With PET-OMat-S (machine-learned potential), we obtain for In3PAsSb in P3m1, #156 a unit cell volume (6 atoms) of 184.7 Å³ and a volume per atom of 30.79 Å³.
Calculations on AgAu3O2 in R-3m with AM05 yield a unit cell volume (hexagonal axes) of 311.9 Å³ and a number of formula units Z of 3.
Calculations on CoZr2Sc in P4mm, #99 with DFT (r2SCAN) yield a unit cell volume (Z = 1) of 80.28 Å³.
Calculations on BeNiF6 in Pbca with r2SCAN+rVV10 yield a unit cell volume of 766.7 Å³, a number of formula units Z of 8 and a volume per atom of 11.98 Å³.
With DFT (r2SCAN), we obtain for GaPd6Ni in Cmmm, #65 a unit cell volume of 231.7 Å³, a number of formula units Z of 2 and a volume per atom of 14.48 Å³.
Calculations on AlCdMnAgO4 in I-4, #82 with hybrid DFT (HSE06) yield a unit cell volume of 218.8 Å³ and a number of formula units Z of 2.
Calculations on Mg3Pb4Se7 in C2/m with DFT (PBEsol) yield a unit cell volume of 702.8 Å³, a number of atoms in the cell of 28 and a volume per atom of 25.10 Å³.
Calculations on half-Heusler SnNiHf with BLYP yield a unit cell volume of 238.1 Å³, a number of atoms in the cell of 12 and a volume per atom of 19.84 Å³.
With PET-OMat-S (machine-learned potential), we obtain for KRu4O8 in I4/m a unit cell volume (26 atoms) of 317.0 Å³.
With MACE-MPA-0 (machine-learned potential), we obtain for Co7Mo in P-6m2, #187 a unit cell volume (8 atoms) of 90.63 Å³.
With r2SCAN+rVV10, we obtain for LaBa2N2 in R-3m, #166 a unit cell volume (hexagonal axes) of 407.7 Å³, a number of formula units Z of 3 and a volume per atom of 27.18 Å³.
Calculations on TaPb2ScO6 in P4/mcc, #124 with hybrid DFT (HSE06) yield a unit cell volume of 267.6 Å³ and a number of formula units Z of 2.